Simulation summary

crystal; space group; case; theory; remark; result; measured
Fe3P; I-4; -; DFT (r2SCAN); -; formation energy -0.26 eV per atom; formation enthalpy = -163 kJ/mol (tetragonal)
NaPuSnBr6; P-31c; -; r²SCAN+rVV10; -; magnetisation 0.20 T; -
TlCdCl3; Pnma; -; r²SCAN+rVV10 and r²SCAN; -; "electron Frohlich coupling 4.51; electron polaron binding 100 meV; hole Frohlich coupling 5.92; mean longitudinal polar phonon 21 meV"; -
CsTl2F3; Pmc2_1; -; r²SCAN+rVV10; -; "energy above hull 35 meV/atom; cohesive energy 3.56 eV/atom; density 7.15 g/cm³; formation energy with spin-orbit coupling -2.147 eV/atom"; -
LaMoO4; C2/c; -; r²SCAN+U; -; "gap slope with pressure -8.5 meV/GPa; computed gap slope with log volume 1.10 eV; computed least direct gap slope with log volume 1.21 eV; log moment slope with log volume 0.21; hydrostatic bulk modulus 129 GPa"; -
ZnO; -; migration of the N interstitial, q = +1, unpaired electrons: 2; DFT (r2SCAN); -; migration barrier (in all three dimensions) 2.77 eV; -
Y3Rh9Sn3Si2; P-62m; -; DFT (r2SCAN); -; "shear modulus 77.9 GPa; Young's modulus 202 GPa; Poisson ratio 0.30; density 9.28 g/cm³; hydrostatic bulk modulus 167 GPa; universal anisotropy index 0.04"; -
C4H9CaCl2N3O11; P-1; -; hybrid DFT (HSE06); -; "computed least direct gap 4.95 eV; computed band gap with spin-orbit coupling 4.93 eV"; -
BiTa7O19; P-6c2; -; DFT (r2SCAN); signs depend on the cell's orientation; second-harmonic coefficient (d22) -1.46 pm/V; -
YbCN2; Pnma; -; r²SCAN shifted to the HSE06 gap; -; "refractive index at 589 nm (along a) 2.56; refractive index at 589 nm (along b) 2.32; refractive index at 589 nm (along c) 2.82"; -
BaLa2Zn2; Cmmm; -; HSE12s; -; volume 34.7 Å³ per atom; -
InGaAsSb; P222_1; Te(Sb), substitution level 1/8; DFT (r2SCAN); -; substitution energy 0.11 eV; -
C10H14N8O2; P-1; -; r²SCAN + SOC; -; "valence spin splitting 0.00 meV; valence spin splitting coefficient α 0.00 eV Å; conduction spin splitting 0.00 meV; conduction spin splitting coefficient α 0.00 eV Å"; -
La2Co3Ga; R-3m; -; DFT-PBEsol; -; formation energy -0.20 eV per atom; -
KCoP3O9; P-6c2; -; r²SCAN+U; -; "bulk over shear modulus 2.01; longitudinal sound speed 6.18 km/s; transverse sound speed 3.38 km/s; mean sound speed 3.77 km/s; Debye temperature 472 K; minimum lattice thermal conductivity 1.3 W/(m K)"; -
RbLiNbF6; P-31c; -; hybrid DFT (HSE06); -; computed band gap 2.44 eV; -
CaBi2O6; P-31m; -; DFT-PBEsol; -; "lowest optical phonon at the zone centre (negative if imaginary) 71.69 cm⁻¹; mean electronic relative permittivity 4.748; long-wavelength refractive index (mean over directions) 2.179"; -
Ac2TiVO6; P2_1/c; -; r²SCAN+U shifted to the HSE06 gap; -; "refractive index at long wavelengths 2.56; electronic permittivity 6.54; refractive index at 589 nm 3.94; birefringence at long wavelengths 0.048; birefringence at 589 nm 1.699; onset of direct absorption at 1 per μm 1.88 eV"; -
BaCaAs2; P-6m2; -; r²SCAN + SOC; The undoped crystal's own electrons and holes change the coefficient by 10 μV/K or more up to 10¹⁸ per cm³ at 300 K, up to 10¹⁹ at 600 K and up to 10²⁰ at 900 K, and the second set's often at heavier doping and lower temperature too. Those values, of which some even have their sign reversed, hang on the gap, and on giving electrons and holes the same relaxation time. r2SCAN usually makes a gap too narrow. HSE06 gives these bands a gap of 0.44 eV; "undoped Seebeck coefficient with scattering by density of states (300 K) -260 μV/K; undoped Seebeck coefficient with scattering by density of states (600 K) -182 μV/K; undoped Seebeck coefficient with scattering by density of states (900 K) -155 μV/K"; -
Sc2Ru3Ga2; C2/m; -; DFT (r2SCAN); -; mean interband ε2 from 800 to 2500 nm 39; -
AgIrF6; R-3; (01-12) surface, ending in F over 2 F; DFT (r2SCAN); -; moment within spheres of topmost atoms (Ir) 0.81 μB; -
SrGe2O5; C2/c; -; DFT (r2SCAN); elastically unstable; "elastic constant (C11) 212 GPa; elastic constant (C12) 74.1 GPa; elastic constant (C13) 78.5 GPa; elastic constant (C22) 305 GPa; elastic constant (C23) 101 GPa; elastic constant (C33) 278 GPa"; -
CrFe2CoP2; Pmc2_1; -; DFT (r2SCAN); -; "field gradient Vzz (Cr) -2.26 ×10²¹ V/m²; field gradient's asymmetry (Cr) 0.68; quadrupole coupling size (Cr) 8.18 MHz; highest NQR line (Cr) 4.40 MHz; field gradient Vzz (Co) 2.22 ×10²¹ V/m²; field gradient's asymmetry (Co) 0.79"; -
MgCoAs; Pnma; (110) surface, 6.7 Å film; DFT-PBEsol; -; net magnetic moment 0.13 μB per atom; -